{"formula": "Ta₄TeS₇", "sg": "P3m1", "xc": "r2SCAN+rVV10", "cell volume V [Å³]": 248.5, "number of formula units Z": 1}
{"formula": "Li₅Ti₁₀B₂₄", "sg": "P6/mmm", "xc": "DFT-r2SCAN", "cell volume V [Å³]": 774.5, "number of atoms in the cell": 78, "volume per atom [Å³]": 9.930}
{"formula": "Ti₂Ru₄RhAl₃", "sg": "P4mm", "xc": "PET-OMAD-S (machine-learned potential)", "cell volume V (10 atoms) [Å³]": 135.5, "volume per atom [Å³]": 13.55}
{"formula": "Zr₆Co₄AgAu", "sg": "I4/mmm", "xc": "DFT (LDA)", "cell volume V [Å³]": 389.4, "number of atoms in the cell": 24, "volume per atom [Å³]": 16.23}
{"formula": "HfZrTi6N8", "sg": "Fm-3m", "xc": "DFT-r2SCAN", "cell volume V (64 atoms) [Å³]": 651.5, "volume per atom [Å³]": 10.18}
{"formula": "CaHgOBr₂", "sg": "P2₁/c", "xc": "DFT-r2SCAN", "cell volume V [Å³]": 495.6, "number of atoms in the cell": 20, "volume per atom [Å³]": 24.78}
{"formula": "Pd₂AgH", "sg": "P3̄m1", "xc": "DFT-PBEsol", "cell volume V (4 atoms) [Å³]": 47.88}
{"formula": "CdPbSSe", "sg": "I4̄m2", "xc": "DFT-r2SCAN", "cell volume V (16 atoms) [Å³]": 400.8}
{"formula": "Li₄HfIrO₆", "sg": "C2", "xc": "DFT-r2SCAN", "cell volume V (Z = 2) [Å³]": 227.3}
{"formula": "BiRhF₆", "sg": "R3̄", "xc": "SevenNet-0 (machine-learned potential)", "cell volume V (hexagonal axes, Z = 3) [Å³]": 387.5, "volume per atom [Å³]": 16.14}
{"formula": "Nd₃InN", "sg": "Pm3̄m", "xc": "DFT-PBEsol", "cell volume V (5 atoms) [Å³]": 116.4, "volume per atom [Å³]": 23.29}
{"formula": "CoSc₂O₄", "sg": "Fd3̄m", "xc": "r2SCAN+U+rVV10", "cell volume V (Z = 8) [Å³]": 664.2}